Calculations on NaYGeCl6 (space group P-31c) with r2SCAN+rVV10 yield an electron effective mass in the ab plane of 4.5 m_0 and an effective electron mass in the c direction of 6.9 m_0.
With r2SCAN+U, we obtain for CoGa2O4 (space group P4122) an electron effective mass in the ab plane of 0.29 m_0 and an effective electron mass in the c direction of 0.30 m_0.
Calculations on Cu10Mn2Fe3Sn5S20 (space group I222) with r2SCAN yield an electron effective mass along the a axis of 1.3 m_0, an effective electron mass in the c direction of 3.6 m_0 and an electron effective mass me* along the b direction of 14 m_0.
Calculations on LiLa2VO6 (space group P-1) with r2SCAN yield an electron effective mass along a direction 19° from [110] of 9.7 m_0 and an electron effective mass along a direction 19° from [1−10] of 14 m_0.
With r2SCAN+rVV10, we obtain for NH4CdPO4·H2O (space group Pnma) an electron effective mass me* along the b direction of 0.47 m_0, an effective electron mass in the c direction of 0.49 m_0 and an electron effective mass along the a axis of 0.56 m_0.
With r2SCAN+U+rVV10, we obtain for FeThCl6 (space group C2/c) an electron effective mass along the a axis of 13 m_0.
Calculations on K2ZnHfO4 (space group I-4) with r2SCAN yield an electron effective mass in the ab plane of 0.50 m_0 and an effective electron mass in the c direction of 0.49 m_0.
Calculations on TlAgPuBr6 (space group P-31c) with r2SCAN+rVV10 yield an effective electron mass in the c direction of 29 m_0.
Calculations on Eu5(BO3)3Cl (space group C2221) with r2SCAN yield an effective electron mass in the c direction of 0.66 m_0, an electron effective mass me* along the b direction of 0.74 m_0 and an electron effective mass along the a axis of 0.82 m_0.
With r2SCAN+rVV10, we obtain for NpO2(CO3) (space group Imm2) an electron effective mass along the a axis of 31 m_0 and an effective electron mass in the c direction of 46 m_0.
With r2SCAN+rVV10, we obtain for C17H14ClNO5 (space group P-1) an electron effective mass along the a axis of 14 m_0.
Calculations on Rb3AcPu2S6 (space group C2/m) with r2SCAN+rVV10 yield an electron effective mass along the a axis of 6.5 m_0 and an electron effective mass me* along the b direction of 8.2 m_0.
Calculations on Sr2AmTaO6 (space group P21/c) with r2SCAN yield an electron effective mass me* at 12° from the (001) normal of 3.8 m_0, an electron effective mass along a direction 12° from [100] of 4.6 m_0 and an electron effective mass me* along the b direction of 6.1 m_0.
With r2SCAN, we obtain for CaBiRuO6 (space group P-31c) an electron effective mass in the ab plane of 1.0 m_0 and an effective electron mass in the c direction of 12 m_0.
With r2SCAN+rVV10, we obtain for C10H16ClN (space group P21) an electron effective mass me* along the b direction of 2.1 m_0, an electron effective mass along a direction 2° from [100] of 2.3 m_0 and an electron effective mass me* at 2° from the (001) normal of 9.8 m_0.
With r2SCAN+U, we obtain for PbMn(PO4)2 (space group C2/m) an effective electron mass m*e (∥ [10−1]) of 2.4 m_0, an electron effective mass me* along the b direction of 6.5 m_0 and an electron effective mass along a direction 3° from [101] of 44 m_0.